According to PET-MAD-S 1.6 (machine-learned potential), the (001) surface plane of HfPo in Fm3̄m (8.9 Å film) has a surface formation energy of 0.12 J m-2.
At the r2SCAN+rVV10 level, PtPS in Pbcn (remark: has imaginary modes) shows a highest phonon frequency ω_max of 514 1/cm and an ωLO,max at Γ of 512 1/cm.
At the r2SCAN shifted to the HSE06 gap level, Li3Pm2SmS6 in C2/m shows a static refractive index n(0) of 2.35, an optical dielectric constant of 5.52, an optical constant n at 589 nm of 2.48, a long-wavelength birefringence of 0.100, a Δn(589 nm) of 0.119 and an Abbe number (νd) of 13.
At the r2SCAN level, B1 caesium fluoride shows an elastic stiffness c33 of 51.1 GPa, an elastic stiffness c44 of 7.2 GPa and an elastic stiffness c66 of 7.2 GPa. In experiments on it, the C44 is 7.03 GPa (NaCl structure, single crystal, 298 K, adiabatic, ultrasonic).
At the r2SCAN level, the (112̄0) surface plane of RbW₂O₆ in R3m shows a surface formation energy of 0.72 J m-2.
At the r2SCAN level, Ir₃Zn₄ in P6₃/m shows a σ_abs/V for a small spherical nanoparticle in water at λ = 400–700 nm of 13 μm²/μm³ and a σ_abs/V for a small spherical nanoparticle in water at λ = 700–1350 nm of 4.1 μm²/μm³.
At the r2SCAN level, LaNi5B2 in Immm shows a colour parameter L* of 82, a redness (a*) of 0.00, a CIELAB b* of 4 and a chroma (C*ab) of 4.
At the linear response in r2SCAN level, Sc6Ru5 in Immm shows a r2SCAN electron-phonon coupling constant λ including any spin-orbit correction of 0.29.
At the r2SCAN+rVV10 level, NaLiMnTe₂ in P3m1 shows a VB1–VB2 splitting in the spin channel of the VBM of 0.10 eV.
At the LDA level, Hf₃AlC₂ in P3̄m1 shows a V/N of 14.1 Å³ per atom.
According to r2SCAN, HfSiSe (hafnium silicon selenide) in P4/nmm has an imaginary part of the dielectric constant due to interband transitions at 0.5 eV of 63, an imaginary part of the dielectric constant due to interband transitions at 0.75 eV of 18, an imaginary part of the dielectric constant due to interband transitions at 1 eV of 7.7, an imaginary part of the dielectric constant due to interband transitions at 1.25 eV of 5.3, an imaginary part of the dielectric constant due to interband transitions at 1.5 eV of 6.0 and an imaginary part of the dielectric constant due to interband transitions at 2 eV of 7.0.
At the r2SCAN with spin–orbit coupling level, hole carriers in Ba₂TiO₄ (dibarium titanate) in I4/mmm shows a thermoelectric power at 300 K and a carrier density of 1e+18 cm⁻³ of 660 μV/K, a thermoelectric power at 300 K and a carrier density of 1e+19 cm⁻³ of 462 μV/K, a thermoelectric power at 300 K and a carrier density of 1e+20 cm⁻³ of 268 μV/K and a thermoelectric power at 300 K and a carrier density of 1e+21 cm⁻³ of 106 μV/K.